DFT results

Within r2SCAN+rVV10, Hg2CdZnS4 in I-42m is found to have a unit cell volume of 379.4 Å³ and a number of atoms in the cell of 16.

Within r²SCAN, IrC<sub>2</sub> in Immm, No. 71 is found to have a unit cell volume of 60.46 Å³, a number of formula units Z of 2 and a volume per atom of 10.08 Å³.

BaAlGe in P-6m2 was studied in LDA, where its unit cell volume equals 80.06 Å³, its number of formula units Z equals 1 and its volume per atom equals 26.69 Å³.

Ba<sub>3</sub>In<sub>2</sub>As<sub>3</sub>P in C2, No. 5 was studied in r²SCAN, where its unit cell volume equals 1154 Å³ and its number of atoms in the cell equals 36.

Within rSCAN, B3 MgO is found to have a unit cell volume of 94.92 Å³, a number of formula units Z of 4 and a volume per atom of 11.87 Å³.

Zr<sub>2</sub>CoAl<sub>3</sub> in P6<sub>3</sub>/mmc, No. 194 was studied in r²SCAN, where its unit cell volume (12 atoms) equals 199.3 Å³ and its volume per atom equals 16.61 Å³.

TiNbMo<sub>2</sub>N<sub>4</sub> in P-6m2, No. 187 was studied in MACE-MPA-0 (machine-learned potential), where its unit cell volume equals 81.76 Å³ and its number of formula units Z equals 1.

Ti<sub>5</sub>Fe in Cmmm, No. 65 was studied in HSE06, where its unit cell volume (12 atoms) equals 187.1 Å³.

PdPtSe<sub>2</sub> in R3m, No. 160 was studied in rev-vdW-DF2, where its unit cell volume (hexagonal axes, 12 atoms) equals 236.3 Å³.

Zn2STe in P3m1 was studied in Stillinger-Weber (force field), where its unit cell volume equals 97.11 Å³, its number of formula units Z equals 1 and its volume per atom equals 24.28 Å³.

CaNi<sub>5</sub>Si<sub>3</sub> in Pnma, No. 62 was studied in PBEsol, where its unit cell volume (36 atoms) equals 456.8 Å³ and its volume per atom equals 12.69 Å³.

CaCuAsF in P4/nmm, No. 129 was studied in HSE06, where its unit cell volume equals 133.1 Å³ and its number of formula units Z equals 2.

Zr<sub>2</sub>RuSi<sub>2</sub> in P4/mbm, No. 127 was studied in r²SCAN, where its unit cell volume (Z = 2) equals 166.5 Å³.

Au2In3Sb in P-4m2 was studied in r2SCAN+SOC, where its unit cell volume equals 145.7 Å³ and its number of formula units Z equals 1.

Within r2SCAN+U, MgGaVO4 in P4122 is found to have a unit cell volume (Z = 4) of 288.4 Å³.

Within HSE06, W6GeSi2 in P-62m is found to have a unit cell volume (9 atoms) of 132.8 Å³.